crystal	symmetry	theory	remark	result
orthorhombic VCaNaF5	Pmc2_1, No. 26	r2SCAN+U	-	cell volume (16 atoms) 191.0 Å³
monoclinic SnNi2Y2	P2/m, No. 10	PET-OMat-S (machine-learned potential)	doubtful: it relaxed to a cell whose proportions differ from the given one's by over 8%	cell volume (Z = 1) 101.3 Å³; volume per atom 20.26 Å³
B2 AuY	Pm-3m, No. 221	DFT (r2SCAN)	-	cell volume (Z = 1) 46.06 Å³; volume per atom 23.03 Å³
tetragonal OsRuLaSi2	I-4m2, No. 119	PET-OMat-S (machine-learned potential)	-	cell volume (10 atoms) 180.2 Å³
tetragonal Mo3NbTa2	P4/mmm, No. 123	DFT (r2SCAN)	-	cell volume 99.83 Å³; number of formula units Z 1; volume per atom 16.64 Å³
cubic ordered Si0.375Ge0.625	P-43m, No. 215	PET-MAD-S 1.6 (machine-learned potential)	-	cell volume 174.1 Å³; number of atoms in the cell 8; volume per atom 21.76 Å³
orthorhombic NaHCl2	Pnnm, No. 58	AM05	-	cell volume 175.9 Å³; number of atoms in the cell 8
tetragonal Ga2CuAsS2	I-4m2, No. 119	DFT (LDA)	-	cell volume 232.8 Å³; number of formula units Z 2
orthorhombic Zn3SeTe2	Pmm2, No. 25	PET-MAD-S 1.6 (machine-learned potential)	-	cell volume 318.1 Å³; number of atoms in the cell 12
TlBiOF2	Pm	DFT (r2SCAN)	-	cell volume (Z = 1) 96.15 Å³
HgPbTe2	P63mc	DFT (LDA)	-	cell volume 307.8 Å³; number of formula units Z 2
rock-salt GeS	-	r2SCAN+rVV10	-	cell volume (8 atoms) 155.0 Å³; volume per atom 19.37 Å³
beta-cristobalite SiO2	I-42d, No. 122	DFT (LDA)	-	cell volume 177.0 Å³; number of atoms in the cell 12
monoclinic Ti2Sc2O7	C2/m, No. 12	PET-OMAD-S (machine-learned potential)	-	cell volume 285.1 Å³; number of atoms in the cell 22
orthorhombic Rh5NbZr6	Immm, No. 71	DFT (r2SCAN)	-	cell volume 429.8 Å³; number of atoms in the cell 24; volume per atom 17.91 Å³
monoclinic Zr3LaSi4	Pm, No. 6	DFT-PBE	-	cell volume (Z = 1) 157.2 Å³
A-type Y2O3	-	DFT-PBEsol	-	cell volume 66.25 Å³; number of atoms in the cell 5; volume per atom 13.25 Å³
KV2O4(IO3)3	Ima2	r2SCAN+D3	-	cell volume (76 atoms) 1116 Å³; volume per atom 14.69 Å³
HfZrGe2O8	I-4	MACE-MPA-0 (machine-learned potential)	-	cell volume 257.2 Å³; number of atoms in the cell 24
fluorite-type LuH2	Fm-3m, No. 225	LAK	-	cell volume (Z = 4) 127.4 Å³
trigonal HfSSe	P3m1, No. 156	MACE-MPA-0+D3(BJ) (machine-learned potential)	-	cell volume (3 atoms) 68.22 Å³; volume per atom 22.74 Å³
Tc5RuSb	P4/mmm	DFT (r2SCAN)	-	cell volume (Z = 1) 114.4 Å³; volume per atom 16.34 Å³
PbAs2Sb2O9	I4/mmm	DFT-PBE	-	cell volume 431.2 Å³; number of atoms in the cell 28
tetragonal WLiNaO4	I-4, No. 82	hybrid DFT (HSE06)	-	cell volume (14 atoms) 230.2 Å³; volume per atom 16.44 Å³
monoclinic Ru2MnCa4LiO12	P2_1/c, No. 14	r2SCAN+U	-	cell volume (Z = 2) 440.4 Å³
rhombohedral CsGeCl3	R3m, No. 160	PBE0	-	cell volume (hexagonal axes, Z = 3) 509.7 Å³
tetragonal AlWAs	I4mm, No. 107	DFT-PBEsol	-	cell volume 89.28 Å³; number of atoms in the cell 6
YTaP2Cl2	P-6m2	r2SCAN+D3(BJ)	-	cell volume (6 atoms) 123.8 Å³
orthorhombic Cd3Ir3Th2La	Amm2, No. 38	DFT (r2SCAN)	-	cell volume 407.4 Å³; number of atoms in the cell 18
rhombohedral Mg2STe	R3m, No. 160	DFT-PBEsol	-	cell volume (hexagonal axes) 330.5 Å³; number of formula units Z 3
Co3NiMn4	Im-3m	MEAM (force field)	-	cell volume (Z = 2) 182.1 Å³
triclinic CdAgCuSiSe2Te2	P1, No. 1	DFT (r2SCAN)	-	cell volume (Z = 1) 213.6 Å³